MS2 gives LiBeP (space group P6̄m2) a cell volume V (3 atoms) of 44.35 Å³.
r²SCAN gives PtSi₂O₆ (space group P3̄) a unit cell volume of 779.2 Å³, a number of atoms in the cell of 54 and a volume per atom of 14.43 Å³.
r2SCAN+D3(BJ)-ATM predicts that CdCl2-type MgCl₂ has a unit-cell volume (hexagonal axes, 9 atoms) of 200.4 Å³ and a volume per atom of 22.27 Å³.
r²SCAN gives Hg₂Mn₄Se₅Te (space group P3m1) a conventional cell volume of 335.4 Å³, a number of atoms in the cell of 12 and a volume per atom of 27.95 Å³.
GGA-PBE gives antifluorite Rb₂Te a unit cell volume (12 atoms) of 636.7 Å³.
PET-OMat-S (machine-learned potential) gives Mo₃Ru₃Co (space group R3m) a unit cell volume (hexagonal axes, Z = 3) of 299.4 Å³ and a volume per atom of 14.26 Å³.
PET-OMat-S (machine-learned potential) predicts that Cr₅AlSi₄ (space group P4/mmm) has a volume of the unit cell of 124.6 Å³ and a number of atoms in the cell of 10.
HISS predicts that Nb₃Co (space group Fm3̄m) has a unit-cell volume of 251.1 Å³ and a number of atoms in the cell of 16.
GGA-PBEsol gives PbCaZnS3 (space group Cmcm) a volume of the unit cell (Z = 4) of 537.5 Å³.
vdW-DF-C09 predicts that MoTaSe₄ (space group P6̄m2) has a conventional cell volume of 127.1 Å³, a number of formula units Z of 1 and a volume per atom of 21.18 Å³.
r²SCAN gives BaCa₂Au₂ (space group Cmc2₁) a unit cell volume (20 atoms) of 633.2 Å³.
r²SCAN predicts that SrIr₂In₃ (space group P6/mmm) has a cell volume of 135.3 Å³, a number of atoms in the cell of 6 and a volume per atom of 22.55 Å³.